Simulation summary

Sn2SeS3 (Pmn21) by r2SCAN+rVV10 → shortest Sn–S bond length 2.57 angstrom, shortest Sn–Se bond length 2.68 angstrom
roterbärite (BiCuPdSe3) by r2SCAN → Cu NQCC (absolute value) 13.1 MHz, max. NQR freq. (Cu) 6.71 MHz
Dy2O3 (Ia-3), interstitial W atom (W_i) by DD-RSH-CAM (remark: further charges may be stable) → 0–0 transition energy for electron capture starting from charge state +4 4.00 eV, lattice relaxation energy for electron capture by the +4 charge state 1.21 eV, average vibrational quantum for electron capture by a centre of charge +4 62 meV, lower bound on the HR factor for electron capture at charge +4 19.3, classical energy barrier to non-radiative electron capture by the defect in charge state +4 1.62 eV, peak emission energy Eem for electron capture at charge +4 (if radiative) 2.79 eV
Cu5Au6Si (Immm) by r2SCAN → ⟨V_Bader⟩(Cu) 11.0 Å3, ⟨V_Bader⟩(Au) 18.4 Å3, ⟨V_Bader⟩(Si) 11.4 Å3
CrH2Cl6 (C2/c) by r2SCAN+U+rVV10 → H NQCC (absolute value) 0.154 MHz, max. NQR freq. (H) 0.116 MHz
NiRuPt2 (Pmmm) by r2SCAN → elastic modulus c11 446 GPa, elastic modulus c12 180 GPa, elastic modulus c13 124 GPa, elastic modulus c22 341 GPa, elastic modulus c23 163 GPa, elastic modulus c33 444 GPa
GaAl3As4 (P-43m) by r2SCAN → powder SHG coefficient 34.2 pm/V, maximum second-order NLO coefficient d for co-polarized fundamental and SH waves 46.7 pm/V, index of refraction 2.994, Miller's delta 0.068 pm/V; vs measured: Al0.75Ga0.25As (alloy, F-43m): refractive index = 3.027 (film, at 1550 nm, m-line grating coupling)
BaNd2PdO5 (P4/mbm), at 600 K by r2SCAN → lattice thermal conductivity along the a axis within a single 100 nm grain 1.6 W/(m·K), lattice contribution to the thermal conductivity along b within one grain of size 100 nm 1.6 W/(m·K), phonon thermal conductivity in the c direction inside one 100 nm grain 1.7 W/(m·K)